DFT-PBE predicts that Rb4Pb4Sn5 (I4) has a conventional cell volume of 1184 Å³, a number of atoms in the cell of 26 and a volume per atom of 45.54 Å³. DFT-PBEsol predicts that MgS₃SeZn₃ (R3m) has a unit cell volume (hexagonal axes) of 498.9 Å³, a number of atoms in the cell of 24 and a volume per atom of 20.79 Å³. r2SCAN+rVV10 predicts that Cl₉Cs₃LiPu₂ (P3̄m1) has a cell volume (Z = 1) of 462.9 Å³ and a volume per atom of 30.86 Å³. DFT-PBEsol predicts that Cu₂Ti (Cmcm) has a unit-cell volume of 154.1 Å³ and a number of formula units Z of 4.